Calculated properties

CuPt-ordered GaAs0.5P0.5; r2SCAN; vibrational entropy (50 K): 5.4 J/(mol K); vibrational entropy (100 K): 17.6 J/(mol K); vibrational entropy (200 K): 40.6 J/(mol K); vibrational entropy (298 K): 57.6 J/(mol K); vibrational entropy (600 K): 90.6 J/(mol K); vibrational entropy (1000 K): 115.6 J/(mol K)
YOF (P21/c); r2SCAN; vibrational entropy (50 K): 3.3 J/(mol K); vibrational entropy (100 K): 15.0 J/(mol K); vibrational entropy (200 K): 42.0 J/(mol K); vibrational entropy (298 K): 64.8 J/(mol K); vibrational entropy (600 K): 111.9 J/(mol K); vibrational entropy (1000 K): 148.8 J/(mol K)
SrPdIn2 (Cmcm); r2SCAN; vibrational entropy (50 K): 29.2 J/(mol K); vibrational entropy (100 K): 76.8 J/(mol K); vibrational entropy (200 K): 139.2 J/(mol K); vibrational entropy (298 K): 178.0 J/(mol K); vibrational entropy (600 K): 246.8 J/(mol K); vibrational entropy (1000 K): 297.6 J/(mol K)
Be2Sn2As3P (C2); r2SCAN; vibrational entropy (50 K): 21.6 J/(mol K); vibrational entropy (100 K): 68.8 J/(mol K); vibrational entropy (200 K): 153.6 J/(mol K); vibrational entropy (298 K): 217.6 J/(mol K); vibrational entropy (600 K): 345.6 J/(mol K); vibrational entropy (1000 K): 444.8 J/(mol K)
lithium magnesium germanate (Li2MgGeO4) (Pmn2_1); r2SCAN; vibrational entropy (50 K): 4.0 J/(mol K); vibrational entropy (100 K): 20.8 J/(mol K); vibrational entropy (200 K): 68.8 J/(mol K); vibrational entropy (298 K): 117.6 J/(mol K); vibrational entropy (600 K): 232.0 J/(mol K); vibrational entropy (1000 K): 328.0 J/(mol K)
Hf2ON2 (I4/mmm); r2SCAN; vibrational entropy (50 K): 9.0 J/(mol K); vibrational entropy (100 K): 30.0 J/(mol K); vibrational entropy (200 K): 71.5 J/(mol K); vibrational entropy (298 K): 105.5 J/(mol K); vibrational entropy (600 K): 179.0 J/(mol K); vibrational entropy (1000 K): 239.0 J/(mol K)
ordered Mg0.2Zn0.8Se (P3m1); r2SCAN; vibrational entropy (50 K): 9.4 J/(mol K); vibrational entropy (100 K): 26.2 J/(mol K); vibrational entropy (200 K): 53.2 J/(mol K); vibrational entropy (298 K): 71.4 J/(mol K); vibrational entropy (600 K): 105.0 J/(mol K); vibrational entropy (1000 K): 130.4 J/(mol K)
Au3ScO6 (P-1); r2SCAN; vibrational entropy (50 K): 21 J/(mol K); vibrational entropy (100 K): 66 J/(mol K); vibrational entropy (200 K): 150 J/(mol K); vibrational entropy (298 K): 218 J/(mol K); vibrational entropy (600 K): 367 J/(mol K); vibrational entropy (1000 K): 488 J/(mol K)
SbBO3 (Cc); r2SCAN+rVV10; vibrational entropy (50 K): 12.5 J/(mol K); vibrational entropy (100 K): 34.0 J/(mol K); vibrational entropy (200 K): 71.0 J/(mol K); vibrational entropy (298 K): 100.5 J/(mol K); vibrational entropy (600 K): 167.0 J/(mol K); vibrational entropy (1000 K): 224.5 J/(mol K)
indium(II) sulfide (InS) (P6_3/mmc); r2SCAN+rVV10; vibrational entropy (50 K): 10.6 J/(mol K); vibrational entropy (100 K): 26.2 J/(mol K); vibrational entropy (200 K): 51.2 J/(mol K); vibrational entropy (298 K): 68.8 J/(mol K); vibrational entropy (600 K): 102.2 J/(mol K); vibrational entropy (1000 K): 127.4 J/(mol K) [experiment: InS (Pnnm): standard entropy = 67 J/(mol K) (298.15 K)]
baddeleyite-type niobium(V) oxynitride (NbON); r2SCAN; vibrational entropy (50 K): 1.2 J/(mol K); vibrational entropy (100 K): 7.5 J/(mol K); vibrational entropy (200 K): 26.4 J/(mol K); vibrational entropy (298 K): 44.7 J/(mol K); vibrational entropy (600 K): 87.9 J/(mol K); vibrational entropy (1000 K): 123.6 J/(mol K)
CaAsP2 (P-1); r2SCAN; vibrational entropy (50 K): 9.6 J/(mol K); vibrational entropy (100 K): 34.4 J/(mol K); vibrational entropy (200 K): 80.4 J/(mol K); vibrational entropy (298 K): 114.4 J/(mol K); vibrational entropy (600 K): 180.0 J/(mol K); vibrational entropy (1000 K): 230.0 J/(mol K)
BaSr4Au2O8 (I4/mmm); r2SCAN; vibrational entropy (50 K): 42 J/(mol K); vibrational entropy (100 K): 128 J/(mol K); vibrational entropy (200 K): 284 J/(mol K); vibrational entropy (298 K): 402 J/(mol K); vibrational entropy (600 K): 640 J/(mol K); vibrational entropy (1000 K): 826 J/(mol K)
Al2CrS4 (P-1); r2SCAN; vibrational entropy (50 K): 11.9 J/(mol K); vibrational entropy (100 K): 43.4 J/(mol K); vibrational entropy (200 K): 114.8 J/(mol K); vibrational entropy (298 K): 171.5 J/(mol K); vibrational entropy (600 K): 284.9 J/(mol K); vibrational entropy (1000 K): 372.4 J/(mol K)
Ag2B2Se3S (C2); r2SCAN; vibrational entropy (50 K): 40.0 J/(mol K); vibrational entropy (100 K): 96.0 J/(mol K); vibrational entropy (200 K): 184.0 J/(mol K); vibrational entropy (298 K): 248.0 J/(mol K); vibrational entropy (600 K): 375.2 J/(mol K); vibrational entropy (1000 K): 474.4 J/(mol K)
Sr2Mn2OSe2F2 (I4/mmm); r2SCAN; vibrational entropy (50 K): 32.4 J/(mol K); vibrational entropy (100 K): 101.7 J/(mol K); vibrational entropy (200 K): 216.9 J/(mol K); vibrational entropy (298 K): 297.0 J/(mol K); vibrational entropy (600 K): 447.3 J/(mol K); vibrational entropy (1000 K): 559.8 J/(mol K)
CdP2 (Pna21); r2SCAN; vibrational entropy (50 K): 11.7 J/(mol K); vibrational entropy (100 K): 30.9 J/(mol K); vibrational entropy (200 K): 63.9 J/(mol K); vibrational entropy (298 K): 88.5 J/(mol K); vibrational entropy (600 K): 137.1 J/(mol K); vibrational entropy (1000 K): 174.6 J/(mol K)
BaCu(SeO3)2 (C2/c); r2SCAN; vibrational entropy (50 K): 34 J/(mol K); vibrational entropy (100 K): 90 J/(mol K); vibrational entropy (200 K): 182 J/(mol K); vibrational entropy (298 K): 254 J/(mol K); vibrational entropy (600 K): 404 J/(mol K); vibrational entropy (1000 K): 525 J/(mol K)
rubidium iodate (RbIO3) (R3m); r2SCAN; vibrational entropy (50 K): 28.0 J/(mol K); vibrational entropy (100 K): 67.5 J/(mol K); vibrational entropy (200 K): 123.0 J/(mol K); vibrational entropy (298 K): 162.0 J/(mol K); vibrational entropy (600 K): 239.5 J/(mol K); vibrational entropy (1000 K): 300.5 J/(mol K)
HfSnO3 (R-3); r2SCAN+rVV10; vibrational entropy (50 K): 13.0 J/(mol K); vibrational entropy (100 K): 36.5 J/(mol K); vibrational entropy (200 K): 81.5 J/(mol K); vibrational entropy (298 K): 118.0 J/(mol K); vibrational entropy (600 K): 195.0 J/(mol K); vibrational entropy (1000 K): 256.5 J/(mol K)
yttrium oxide carbodiimide (Y2O2(CN2)) (P6_3/mmc); r2SCAN; vibrational entropy (50 K): 5.6 J/(mol K); vibrational entropy (100 K): 28.0 J/(mol K); vibrational entropy (200 K): 81.2 J/(mol K); vibrational entropy (298 K): 126.7 J/(mol K); vibrational entropy (600 K): 225.4 J/(mol K); vibrational entropy (1000 K): 306.6 J/(mol K)
CsNdTe2 (R-3m); r2SCAN+rVV10; vibrational entropy (50 K): 43.2 J/(mol K); vibrational entropy (100 K): 96.4 J/(mol K); vibrational entropy (200 K): 160.8 J/(mol K); vibrational entropy (298 K): 199.6 J/(mol K); vibrational entropy (600 K): 268.8 J/(mol K); vibrational entropy (1000 K): 319.6 J/(mol K)
RbBa2(N3)5 (P2/c); r2SCAN; vibrational entropy (50 K): 59 J/(mol K); vibrational entropy (100 K): 167 J/(mol K); vibrational entropy (200 K): 335 J/(mol K); vibrational entropy (298 K): 452 J/(mol K); vibrational entropy (600 K): 691 J/(mol K); vibrational entropy (1000 K): 891 J/(mol K)
LiB6C (Amm2); r2SCAN; vibrational entropy (50 K): 0.0 J/(mol K); vibrational entropy (100 K): 3.2 J/(mol K); vibrational entropy (200 K): 21.6 J/(mol K); vibrational entropy (298 K): 49.6 J/(mol K); vibrational entropy (600 K): 136.8 J/(mol K); vibrational entropy (1000 K): 224.0 J/(mol K)
nickel (Ni); r2SCAN; vibrational entropy (50 K): 1.1 J/(mol K); vibrational entropy (100 K): 6.4 J/(mol K); vibrational entropy (200 K): 18.2 J/(mol K); vibrational entropy (298 K): 26.9 J/(mol K); vibrational entropy (600 K): 43.6 J/(mol K); vibrational entropy (1000 K): 56.1 J/(mol K) [experiment: standard entropy = 29.9 J/(mol K) (fcc, 298 K)]
La3CoAlS7 (P63); r2SCAN; vibrational entropy (50 K): 40 J/(mol K); vibrational entropy (100 K): 124 J/(mol K); vibrational entropy (200 K): 271 J/(mol K); vibrational entropy (298 K): 376 J/(mol K); vibrational entropy (600 K): 575 J/(mol K); vibrational entropy (1000 K): 725 J/(mol K)
Cs3Mo4O4(PO4)3 (P1); r2SCAN+U; vibrational entropy (50 K): 94 J/(mol K); vibrational entropy (100 K): 213 J/(mol K); vibrational entropy (200 K): 413 J/(mol K); vibrational entropy (298 K): 577 J/(mol K); vibrational entropy (600 K): 946 J/(mol K); vibrational entropy (1000 K): 1253 J/(mol K)
dipotassium sulfite (K2SO3) (P-3m1); r2SCAN; vibrational entropy (50 K): 25.2 J/(mol K); vibrational entropy (100 K): 68.4 J/(mol K); vibrational entropy (200 K): 132.0 J/(mol K); vibrational entropy (298 K): 175.8 J/(mol K); vibrational entropy (600 K): 265.2 J/(mol K); vibrational entropy (1000 K): 337.2 J/(mol K)
TKP (K3PO4) (Pnma); r2SCAN; vibrational entropy (50 K): 20.8 J/(mol K); vibrational entropy (100 K): 69.6 J/(mol K); vibrational entropy (200 K): 147.2 J/(mol K); vibrational entropy (298 K): 204.0 J/(mol K); vibrational entropy (600 K): 322.4 J/(mol K); vibrational entropy (1000 K): 417.6 J/(mol K) [experiment: standard entropy = 50.6 cal/(mol K) (298 K)]
zinc fluoborate (Zn(BF4)2) (C2/c); r2SCAN+rVV10; vibrational entropy (50 K): 31 J/(mol K); vibrational entropy (100 K): 79 J/(mol K); vibrational entropy (200 K): 164 J/(mol K); vibrational entropy (298 K): 231 J/(mol K); vibrational entropy (600 K): 383 J/(mol K); vibrational entropy (1000 K): 512 J/(mol K)
CsVN2 (Fd-3m); r2SCAN; vibrational entropy (50 K): 14.0 J/(mol K); vibrational entropy (100 K): 36.0 J/(mol K); vibrational entropy (200 K): 73.2 J/(mol K); vibrational entropy (298 K): 102.0 J/(mol K); vibrational entropy (600 K): 162.4 J/(mol K); vibrational entropy (1000 K): 210.8 J/(mol K)
Cs2SiSe4 (C2/m); r2SCAN+rVV10; vibrational entropy (50 K): 70.0 J/(mol K); vibrational entropy (100 K): 146.3 J/(mol K); vibrational entropy (200 K): 244.3 J/(mol K); vibrational entropy (298 K): 308.0 J/(mol K); vibrational entropy (600 K): 425.6 J/(mol K); vibrational entropy (1000 K): 513.8 J/(mol K)